hcp Hf by PET-OMat-S (machine-learned potential) -> unit cell volume (2 atoms) 44.82 Å³
ZrNb2N3 in P-3m1 by DFT (PBEsol) -> unit cell volume (Z = 1) 65.31 Å³
Ag2Al2SeS3 in C2 by r2SCAN meta-GGA -> unit cell volume 351.2 Å³, number of formula units Z 2, volume per atom 21.95 Å³
BaSrPtBi in F-43m by r2SCAN meta-GGA -> unit cell volume (Z = 4) 510.2 Å³, volume per atom 31.89 Å³
SnPbSi in P-3m1 by HSE06 hybrid DFT -> unit cell volume 188.9 Å³, number of atoms in the cell 6
SrTiP2O8 in C2/m by HSE06 hybrid DFT -> unit cell volume (24 atoms) 313.9 Å³
TlBaLaSi3O9 in P-1 by r2SCAN meta-GGA -> unit cell volume (30 atoms) 456.0 Å³
Nb5Ag in P2/m by DFT (PBEsol) -> unit cell volume 103.8 Å³, number of atoms in the cell 6
Pd2Ni in C2/m by MEAM (force field) -> unit cell volume 164.2 Å³, number of formula units Z 4
SiNb2N3 in P-3m1 by PET-OMat-S (machine-learned potential) -> unit cell volume (12 atoms) 119.8 Å³
LaYAgZn in P4mm by DFT (PBEsol) -> unit cell volume 95.93 Å³, number of formula units Z 1, volume per atom 23.98 Å³
PdNiAuIn in Pmmm by DFT (PBEsol) -> unit cell volume 61.29 Å³, number of formula units Z 1
SrZnNiF6 in P-31c by r2SCAN+U -> unit cell volume 252.2 Å³, number of atoms in the cell 18
Ag2Bi in P6/mmm by PET-OMAD-S (machine-learned potential) -> unit cell volume (Z = 1) 63.92 Å³
hexagonal ZnS by vdW-DF-cx -> unit cell volume (Z = 2) 77.97 Å³
Ga2Te2S in Cc by r2SCAN+rVV10 -> unit cell volume (20 atoms) 568.0 Å³, volume per atom 28.40 Å³
Pd7Ge2Si2 in P3m1 by SevenNet-l3i5 (machine-learned potential) (remark: doubtful: it relaxed to a cell whose proportions differ from the given one's by over 8%) -> unit cell volume 175.9 Å³, number of atoms in the cell 11
Ag16PdTa14WO48 in R-3 by r2SCANh -> unit cell volume (hexagonal axes, 240 atoms) 2870 Å³
YOsO4 in Pc by HSE06 hybrid DFT -> unit cell volume 145.3 Å³, number of atoms in the cell 12
K4Pd2S3O3 in Cm by optPBE-vdW -> unit cell volume (24 atoms) 475.3 Å³, volume per atom 19.81 Å³
Na2LiRhH6 in Fm-3m by DFT-LDA -> unit cell volume 355.4 Å³, number of atoms in the cell 40
Ca2ScSbO6 in P21/c by r2SCAN meta-GGA -> unit cell volume (Z = 2) 243.4 Å³, volume per atom 12.17 Å³
Ru3Ga2Ge3 in P-4n2 by r2SCAN meta-GGA -> unit cell volume (32 atoms) 474.6 Å³, volume per atom 14.83 Å³
In3GaSe3S in R3m by HSE06+D3(BJ) -> unit cell volume (hexagonal axes, 24 atoms) 630.0 Å³, volume per atom 26.25 Å³